{"compound": "Bi4TaO8Cl", "space_group": "P4/mmm, No. 123", "method": "r2SCAN+SOC", "valence spin splitting [meV]": 0.00, "valence spin splitting coefficient α [eV Å]": 0.00, "conduction spin splitting [meV]": 0.00, "conduction spin splitting coefficient α [eV Å]": 0.00}
{"compound": "MgCr3VS8", "space_group": "R3m, No. 160", "method": "DFT-r2SCAN", "energy above hull [meV/atom]": 42, "cohesive energy [eV/atom]": 4.19, "density [g/cm³]": 3.31}
{"compound": "Pt4Al3Ga", "space_group": "Im-3m, No. 229", "method": "DFT-HSE06", "formation energy [eV/atom]": -0.98}
{"compound": "Ti2Sn3O10", "space_group": "Cmm2, No. 35", "method": "DFT-r2SCAN", "elastic constant (C11) [GPa]": 448, "elastic constant (C12) [GPa]": 14.7, "elastic constant (C13) [GPa]": 161, "elastic constant (C22) [GPa]": 437, "elastic constant (C23) [GPa]": 154, "elastic constant (C33) [GPa]": 449}
{"compound": "CsRbLi2Hg2S4", "space_group": "Cmm2, No. 35", "method": "evGW0@PBEsol", "calculated band gap [eV]": 4.07}
{"compound": "ZnGeAsP", "space_group": "Cc, No. 9", "method": "DFT-r2SCAN", "static dielectric constant": 13.4}
{"compound": "Rb3Mg2Br7", "space_group": "Cmmm, No. 65", "method": "r2SCAN+rVV10", "formation energy [eV/atom]": -1.84}
{"compound": "scheelite-type NaReO4", "method": "DFT-r2SCAN", "formation energy [eV/atom]": -1.98, "expt.": "formation enthalpy -1042 kJ/mol (298.15 K)"}
{"compound": "rhombohedral Bi2Te3", "space_group": "R-3m", "system": "electrons", "method": "r2SCAN+SOC", "remark": "The undoped crystal's own electrons and holes change the coefficient by 10 μV/K or more up to 10¹⁹ per cm³ at 300 K, up to 10¹⁹ at 600 K and up to 10²⁰ at 900 K, and the second set's often at heavier doping and lower temperature too. Those values, of which some even have their sign reversed, hang on the gap, and on giving electrons and holes the same relaxation time. r2SCAN usually makes a gap too narrow. HSE06 gives these bands a gap of 0.09 eV", "Seebeck coefficient at 300 K (doping 1e+18 per cm³) [μV/K]": -21, "Seebeck coefficient at 300 K (doping 1e+19 per cm³) [μV/K]": -178, "Seebeck coefficient at 300 K (doping 1e+20 per cm³) [μV/K]": -56}
{"compound": "Rb3PuNb2O8", "space_group": "P-3m1, No. 164", "method": "DFT-r2SCAN", "site moments (Pu) [μB]": 4.39}
{"compound": "RhPt3Cu2", "space_group": "P4/mmm, No. 123", "method": "DFT-r2SCAN", "states at the Fermi level [per eV per atom]": 0.80}
{"compound": "In6Ga2PtO8", "space_group": "Fm-3m, No. 225", "system": "Co atom occupying an In lattice site (CoIn), 1 in every 12 substituted", "method": "r2SCAN+rVV10", "remark": "doubtful: it includes the strain energy of another functional's geometry", "substitution energy [eV]": 2.31}